Calculated properties

KCdNpBr6 (P-31c) was studied in r2SCAN+U, where its zz component of the Br electric-field-gradient tensor in its principal axis system equals -12.5 ×10²¹ V/m², its EFG asymmetry parameter η at the Br site equals 0.74, its Br quadrupolar coupling magnitude equals 93.6 MHz and its highest Br NQR frequency equals 50.9 MHz. Within r²SCAN, AlAu11La (C2/m) is found to have a theoretical density of 15.7 g cm⁻³. CeZn11 (I41/amd) was studied in r²SCAN, where its Bader partial charge averaged over Ce sites equals 1.42 e and its Bader partial charge averaged over Zn sites equals -0.13 e. C2H7N3O2 (P-1) (at 4 GPa) was studied in MS1, where its calculated direct gap Eg,dir equals 3.924 eV. Mg2O8Ti3 (P63mc) was studied in r2SCANh, where its calculated minimum direct band gap equals 4.22 eV, its theoretical density equals 3.78 g cm⁻³ and its energy above the convex hull of competing phases equals 50 meV per atom. Ni8Sc3Y (P3m1) was studied in r²SCAN, where its modulus of rigidity (G) equals 55.9 GPa, its Young's modulus E equals 149 GPa, its Poisson ratio (ν) equals 0.33, its theoretical density equals 6.92 g cm⁻³, its modulus of hydrostatic compression equals 146 GPa and its AU equals 0.13. Within HSE06, Ba2CuO6U (I4/mmm) is found to have an optical permittivity ε_opt of 4.41, a real part of the refractive index of 2.10, a n_max − n_min of 0.093, a reflectance R (hν < Eg) of 0.126 and an electronic contribution to the polarizability of 18.9 Å³ per formula unit. The (10-1) surface of KGdGeS4 (P21) (ending in Gd over S) was studied in r2SCAN+rVV10, where its Δz of surface Gd (positive away from the slab center) equals -0.44 angstrom. Within r²SCAN, CrNi9Ti2 (P4/mmm) is found to have a zz component of the Ti electric-field-gradient tensor in its principal axis system of -0.05 ×10²¹ V/m², an EFG asymmetry parameter η at the Ti site of 0.00, a Ti quadrupolar coupling magnitude of 0.290 MHz, a highest Ti NQR frequency of 0.062 MHz, a zz component of the Cr electric-field-gradient tensor in its principal axis system of 0.43 ×10²¹ V/m² and an EFG asymmetry parameter η at the Cr site of 0.00. Electron carriers in bismuth disulfide (C2/m) was studied in HSE06 with spin–orbit coupling, where its thermopower at 600 K for a doping level of 1e+18 cm⁻³ equals -555 uV/K, its thermopower at 600 K for a doping level of 1e+19 cm⁻³ equals -361 uV/K, its thermopower at 600 K for a doping level of 1e+20 cm⁻³ equals -196 uV/K and its thermopower at 600 K for a doping level of 1e+21 cm⁻³ equals -79 uV/K. K3S8SnY3 (R-3m) was studied in r2SCAN+rVV10, where its electron density-of-states effective mass equals 0.45 m_0, its CB effective density of states at room temperature equals 7.7e+18 per cm³, its ΔE to next CB equals 1.92 eV, its hole eff. mass equals 1.0 m_0, its mh* (DOS) equals 2.0 m_0 and its valence-band effective DOS at room temperature equals 7.3e+19 per cm³. SSeSi (P21/c) (temperature: 300 K) was studied in r2SCAN+rVV10, where its lattice thermal conductivity along the a axis within a single 100 nm grain equals 0.92 W m-1 K-1, its b-axis κph within one 100 nm crystallite equals 2.4 W m-1 K-1 and its c-axis lattice thermal conductivity of a single 100 nm grain equals 4.3 W m-1 K-1. C6H8N2O4 (P21/c) was studied in r2SCAN+rVV10, where its energy above the hull (EAH) equals 242 meV per atom, its E_coh equals 4.74 eV/atom and its theoretical density equals 1.54 g cm⁻³. the Bi(0001)/4H-structured SiC(10−10) interface was studied in r2SCAN+rVV10 (remark: this method failed its lab check), where its W_sep equals 1.34 J/m², its metal–substrate work of adhesion Wa (not exceeding 2σ_metal) equals 0.62 J/m² and its wetting angle θ equals 0 °. Within r²SCAN, ordered Zr3In0.75Al0.25 (P4/mmm) is found to have a bulk elastic modulus of 100 GPa. Within HSE12, IrRhW2 (Pmm2) is found to have a DOS within ~0.2 eV of EF of 0.483 states/eV per atom and a ⟨vF⟩ of 6.749 10⁵ m/s.